Calculated properties

We ran r²SCAN on Fe3Ni3Ir2 (Immm) and found that its net spin moment is 0.00 μ_B/atom.